DFT results

When rhombohedral Ga2S3 (digallium trisulfide) in R-3c is calculated with r2SCAN meta-GGA, the volume of the conventional unit cell (hexagonal axes) is 545.5 Å³ and the number of atoms in the cell is 30.
When monoclinic CaF5Ni in P21/c is calculated with r2SCAN+U, the volume of the conventional unit cell is 373.2 Å³ and the number of formula units Z is 4.
When tetragonal Mo2TaTi2W in P4/mmm is calculated with DFT (PBEsol), the volume of the unit cell is 94.30 Å³ and the number of formula units Z is 1.
We ran r2SCAN meta-GGA on tetragonal Al4As5Ga in I-4m2 and found that its unit cell volume is 456.9 Å³ and its number of formula units Z is 2.
When orthorhombic AlAsInP in Pmm2 is calculated with MACE-MPA-0 (machine-learned potential), the cell volume is 99.03 Å³, the number of formula units Z is 1 and the volume per atom is 24.76 Å³.
When HgBiSb in Cm is calculated with r2SCAN+rVV10, the volume of the unit cell (Z = 4) is 363.5 Å³.
When anti-ThCr2Si2-type BiCe2O2 is calculated with r2SCAN meta-GGA, the unit cell volume is 218.9 Å³, the number of formula units Z is 2 and the volume per atom is 21.89 Å³.
We ran PET-OMat-S+D3(BJ) (machine-learned potential) on monoclinic Al2GaIn3N6 in C2 and found that its cell volume V (24 atoms) is 312.7 Å³.